Computed values

Q: What does DFT-r2SCAN give for CsMoO11N3 (C2, no. 5)?
A: The 11 component of the elastic stiffness tensor in Voigt notation is 20.0 GPa, the 12 component of the elastic stiffness tensor in Voigt notation is 6.7 GPa, the 13 component of the elastic stiffness tensor in Voigt notation is 5.7 GPa, the 22 component of the elastic stiffness tensor in Voigt notation is 16.5 GPa, the 23 component of the elastic stiffness tensor in Voigt notation is 10.6 GPa and the 33 component of the elastic stiffness tensor in Voigt notation is 24.1 GPa.

Q: What does DFT-r2SCAN give for PbSO3 (Pnma, no. 62)?
A: The 11 component of the elastic stiffness tensor in Voigt notation is 75.3 GPa, the 12 component of the elastic stiffness tensor in Voigt notation is 51.5 GPa, the 13 component of the elastic stiffness tensor in Voigt notation is 43.6 GPa, the 22 component of the elastic stiffness tensor in Voigt notation is 102 GPa, the 23 component of the elastic stiffness tensor in Voigt notation is 32.5 GPa and the 33 component of the elastic stiffness tensor in Voigt notation is 101 GPa.

Q: What does DFT-r2SCAN give for Pd2MgF8 (C2/m, no. 12)?
A: The 11 component of the elastic stiffness tensor in Voigt notation is 127 GPa, the 12 component of the elastic stiffness tensor in Voigt notation is 27.4 GPa, the 13 component of the elastic stiffness tensor in Voigt notation is 26.3 GPa, the 22 component of the elastic stiffness tensor in Voigt notation is 158 GPa, the 23 component of the elastic stiffness tensor in Voigt notation is 38.1 GPa and the 33 component of the elastic stiffness tensor in Voigt notation is 127 GPa.

Task: estimate the r²SCAN+rVV10 result for AgC2N2H4S (P-1, no. 2).
Answer: 24 component of the elastic stiffness tensor in Voigt notation -2.4 GPa, 25 component of the elastic stiffness tensor in Voigt notation -2.2 GPa, 26 component of the elastic stiffness tensor in Voigt notation -1.9 GPa, 34 component of the elastic stiffness tensor in Voigt notation 2.2 GPa, 35 component of the elastic stiffness tensor in Voigt notation -5.6 GPa and 36 component of the elastic stiffness tensor in Voigt notation 1.9 GPa

Q: What does r²SCAN+rVV10 give for InY4S2 (Cmcm, no. 63)?
A: The 44 component of the elastic stiffness tensor in Voigt notation is 30.1 GPa, the 55 component of the elastic stiffness tensor in Voigt notation is 47.0 GPa and the 66 component of the elastic stiffness tensor in Voigt notation is 72.5 GPa.

Q: What does DFT-r2SCAN give for Au2In3Al (P-4m2)?
A: The 11 component of the elastic stiffness tensor in Voigt notation is 118 GPa, the 12 component of the elastic stiffness tensor in Voigt notation is 54.8 GPa, the 13 component of the elastic stiffness tensor in Voigt notation is 67.5 GPa, the 33 component of the elastic stiffness tensor in Voigt notation is 110 GPa, the 44 component of the elastic stiffness tensor in Voigt notation is 31.6 GPa and the 66 component of the elastic stiffness tensor in Voigt notation is 21.9 GPa.

Q: What does DFT-r2SCAN give for Nb2ScSi2 (P4/mbm, no. 127)?
A: The 11 component of the elastic stiffness tensor in Voigt notation is 333 GPa, the 12 component of the elastic stiffness tensor in Voigt notation is 68.7 GPa, the 13 component of the elastic stiffness tensor in Voigt notation is 97.3 GPa, the 33 component of the elastic stiffness tensor in Voigt notation is 292 GPa, the 44 component of the elastic stiffness tensor in Voigt notation is 134 GPa and the 66 component of the elastic stiffness tensor in Voigt notation is 117 GPa.

Task: estimate the DFT-r2SCAN result for Nb2PdAu (P4/mmm).
Answer: 11 component of the elastic stiffness tensor in Voigt notation 248 GPa, 12 component of the elastic stiffness tensor in Voigt notation 195 GPa, 13 component of the elastic stiffness tensor in Voigt notation 150 GPa, 33 component of the elastic stiffness tensor in Voigt notation 314 GPa, 44 component of the elastic stiffness tensor in Voigt notation 120 GPa and 66 component of the elastic stiffness tensor in Voigt notation 125 GPa